DFT results

At the RPBE level, tetragonal Cu$_{14}$ZnIn [P4/mmm] (remark: +1.61 eV on another face) shows a RPBE adsorption energy of N of 0.81 eV.

According to RPBE, the hexagonal NiRuP(11$\bar{2}$1) surface [P$\bar{6}$2m] has a RPBE adsorption energy of N of 0.28 eV, a RPBE adsorption energy of O of 0.66 eV and a RPBE adsorption energy of N relative to that of O of -0.38 eV.

According to RPBE, the monoclinic Tm$_{5}$S$_{7}$(001) surface [C2/m] has a RPBE adsorption energy of N of -0.19 eV.

According to RPBE, the hexagonal YAl$_{12}$(0001) surface [P6$_{3}$/m] has a RPBE adsorption energy of N of -1.12 eV.

According to RPBE, the hexagonal Sc$_{4}$As$_{3}$Se(10$\bar{1}$0) surface [P$\bar{6}$m2] has a RPBE adsorption energy of N of 0.39 eV.